{"compound": "Ca2ZnGa", "space_group": "Pmc21", "method": "r²SCAN", "cell volume V [Å³]": 210.6, "number of atoms in the cell": 8}
{"compound": "TiTa4", "space_group": "R-3m", "method": "HSE06", "cell volume (hexagonal axes, Z = 3) [Å³]": 268.3, "volume per atom [Å³]": 17.89}
{"compound": "YScPtZn", "space_group": "F-43m", "method": "r²SCAN", "conventional cell volume (16 atoms) [Å³]": 317.9}
{"compound": "Ti3Mo2", "space_group": "R-3m", "method": "HISS", "unit-cell volume (hexagonal axes, 15 atoms) [Å³]": 241.8, "volume per atom [Å³]": 16.12}
{"compound": "LiCuAgTeS3I", "space_group": "P1", "method": "SevenNet-0 (machine-learned potential)", "unit-cell volume [Å³]": 198.9, "number of formula units Z": 1, "volume per atom [Å³]": 24.86}
{"compound": "Co", "space_group": "Fm-3m", "method": "PET-OMat-S (machine-learned potential)", "cell volume V [Å³]": 43.47, "number of atoms in the cell": 4}
{"compound": "GeSi7", "space_group": "I-42m", "method": "r²SCAN", "cell volume [Å³]": 326.8, "number of formula units Z": 2}
{"compound": "LiLu5Ti2O12", "space_group": "P-1", "method": "r2SCANh", "unit cell volume (40 atoms) [Å³]": 458.4, "volume per atom [Å³]": 11.46}